Compound & Symmetry & Theory & Unscreened plasma energy of free electrons [eV] & Least unscreened plasma energy over polarisations [eV] & Lowest plasmon [eV] & Plasmonic quality −ε1/ε2 at 633 nm & Sunlight absorbed by an opaque piece [%] & Daylight through a 10 nm film [%] \\
\hline
Ca2Pt5Si2 & P4/mmm & DFT-r2SCAN & 3.65 & 3.34 & 13.28 & 0.26 & 37 & 19 \\
Ag1 Ga3 Pd4 Sr2 & P$\bar{4}$m2, no. 115 & DFT-r2SCAN & 4.75 & 3.72 & 11.00 & 0.99 & 31 & 43 \\